First-principles data

Crystal & Symmetry & Case & Theory & Remark & Defect formation energy at mid-gap [eV] \\
\hline
Cd2Ge2As3P & C2 & vacant arsenic site, site 4c at 0.25 0.26 0.72, in the growth that favours it most & r²SCAN+rVV10 with HSE06 band edges & further charges may be stable & 1.57 \\